Simulation summary

| compound | space group | method | result |
|---|---|---|---|
| TaHfSi₄C₆ | Cm | r2SCAN | conventional cell volume 282.5 Å³; number of formula units Z 2 |
| BiCu3Fe4O12 | Im-3 | r2SCAN | conventional cell volume (Z = 2) 392.8 Å³; volume per atom 9.820 Å³ |
| ScSbF₆ | C2/m | SevenNet-0 (machine-learned potential) | conventional cell volume (16 atoms) 303.4 Å³ |
| Fe-Co-Pt compound FeCoPt | Imm2 | PBEsol | conventional cell volume (Z = 2) 74.56 Å³ |
| TiFe | Pm-3m | r2SCAN | conventional cell volume (Z = 1) 25.44 Å³ |
| Fe-Ir compound FeIr₄ | I4/m | r2SCAN | conventional cell volume 138.6 Å³; number of formula units Z 2 |
| W-Ni-Ga compound WNi₃Ga₂ | P4/mmm | PBEsol | conventional cell volume (Z = 1) 73.05 Å³ |
| Al₄SbAs₃ | P4̄3m | r²SCANh | conventional cell volume (8 atoms) 194.4 Å³ |
| KGaTe2 | I4/mcm | HSE06 | conventional cell volume (16 atoms) 525.9 Å³; volume per atom 32.87 Å³ |
| ZnBeSeTe | P222₁ | HSE06 | conventional cell volume (Z = 2) 181.6 Å³ |
| Na₂MnC₂O₆ | R3̄ | r²SCAN+U | conventional cell volume (hexagonal axes) 360.7 Å³; number of atoms in the cell 33 |
| LuPo | R3̄m | TM | conventional cell volume (hexagonal axes, 6 atoms) 176.7 Å³ |
| gadolinium iron oxide GdFeO₃ | Pnma | HSE06 | conventional cell volume (Z = 4) 229.6 Å³ |
| Ni-Cu-Ag-Al compound Ni₂CuAg₅Al₂ | Pm | r2SCAN | conventional cell volume 150.9 Å³; number of atoms in the cell 10 |
| zircon-type VYO₄ | - | HSE06 | conventional cell volume (Z = 4) 317.8 Å³ |
| yttrium scandium germanide YScGe₂ | Amm2 | MS-B86bl | conventional cell volume (8 atoms) 168.6 Å³ |
| HgCdSTe | P3m1 | PET-OMAD-S (machine-learned potential) | conventional cell volume 118.0 Å³; number of atoms in the cell 4 |
| MnCoP | P4/nmm | MACE-MPA-0 (machine-learned potential) | conventional cell volume 70.92 Å³; number of formula units Z 2 |
| wurtzite InP | - | PBE+D3 | conventional cell volume 105.5 Å³; number of atoms in the cell 4 |
| cesium magnesium arsenide CsMgAs | C2/m | r2SCAN | conventional cell volume 415.5 Å³; number of formula units Z 4 |
| Pt-In-Al compound Pt₆InAl | P4/mmm | r2SCAN | conventional cell volume (8 atoms) 123.6 Å³; volume per atom 15.45 Å³ |
| TiNiSi2 | Pmn21 | PBEsol | conventional cell volume (Z = 2) 101.5 Å³; volume per atom 12.69 Å³ |
| NaCu3Se2 | P-3m1 | HSE06 | conventional cell volume (Z = 1) 144.0 Å³ |
| Y-Pd-Al compound Y₂Pd₆Al | C2/m | PBEsol | conventional cell volume (18 atoms) 313.0 Å³ |